DFT results

At the r2SCAN level, Al9Ga2Ag [P4/mmm] (remark: elastically unstable) shows a crystal density of 4.05 g/cm³.

According to r2SCAN+rVV10, TiP-type HfAs [P6_3/mmc] (no spin) has a crystal density of 10.75 g/cm³, a cohesive energy Ec of 6.05 eV per atom and a DOS at EF of 0.282 per eV per atom.

At the r2SCAN+rVV10 level, a-Te-Ge-Ga-Si (29 at.% Ge, 26 at.% Ga and 14 at.% Si, balance Te) (remark: a learned potential made the glass) shows a mass per unit volume of 5.055 g/cm³, an elastic modulus of 55.553 GPa, a mean coordination of 3.617, a mean bond length ⟨d⟩ of 2.560 angstrom and a formation energy of -0.020 eV per atom.

At the HSE06 level, BiYNa2TeSe3 [Pm] shows a crystal density of 5.277 g/cm³, a mean nearest-neighbour distance of 2.926 angstrom, a unit-cell parameter a of 7.366 angstrom, a unit-cell parameter b of 4.224 angstrom, a c-axis length of 7.560 angstrom and an interaxial angle β in the conventional cell of 108.6 °.

At the r2SCAN+rVV10 level, Nb3P4 [R-3m] shows a crystal density of 5.77 g/cm³, a formation energy with respect to competing phases of 127 meV per atom, a cohesive energy Ec of 5.79 eV per atom and a DOS at EF of 0.41 per eV per atom.

At the r2SCAN level, GdIrSi3 [I4mm] shows a crystal density of 8.38 g/cm³, a formation energy with respect to competing phases of -21 meV per atom, a cohesive energy Ec of 5.85 eV per atom and a DOS at EF of 0.27 per eV per atom.

At the r2SCAN+U level, Nb3TaCu2O11 [P-1] shows a crystal density of 6.01 g/cm³.

At the r2SCAN level, Hf3O4 [I-4m2] shows a crystal density of 11.94 g/cm³, a formation energy with respect to competing phases of 443 meV per atom, a cohesive energy Ec of 7.17 eV per atom and a DOS at EF of 0.44 per eV per atom.

At the PBEsol level, Mn2ReAl5 [Amm2] shows a crystal density of 6.487 g/cm³, a mean nearest-neighbour distance of 2.633 angstrom, a unit-cell parameter a of 5.380 angstrom, a unit-cell parameter b of 5.383 angstrom, a c-axis length of 15.24 angstrom and a mean bond length between the Re site and its 12 nearest neighbours of 2.694 angstrom.

According to r2SCAN, Ir2TaScSb2 [I-42d] has a crystal density of 11.64 g/cm³, a formation energy with respect to competing phases of -113 meV per atom and a cohesive energy Ec of 6.13 eV per atom.

At the r2SCAN+rVV10 level, Sc2BaAs2 [I4/mmm] shows a crystal density of 4.69 g/cm³.

At the r2SCAN level, Zn5N3 [P-31m] shows a crystal density of 5.88 g/cm³, a formation energy with respect to competing phases of 34 meV per atom, a cohesive energy Ec of 2.71 eV per atom and a DOS at EF of 0.05 per eV per atom.